First-principles data

CaF2-type cobalt disilicide, -1% (001) biaxial strain by AM05 -> density of electronic states g(E) within roughly 0.2 eV on either side of the Fermi level 0.338 states/eV per atom, avg. Fermi velocity vF 7.520 10⁵ m/s, free-carrier plasma energy averaged over all directions 6.532 eV, unscreened plasma energy in the basal plane 6.495 eV, Drude plasma frequency for light polarized along c 6.604 eV, (ρλ)_avg over directions 9.149 10⁻¹⁶ Ω m² [measured: unstrained CoSi2 (Fm-3m): plasma energy = 5.8 eV (optical)]
FeHf3Rh2 (space group P4/mmm) by r²SCAN -> m(Fe) 1.67 Bohr magnetons, m(Rh) 0.14 Bohr magnetons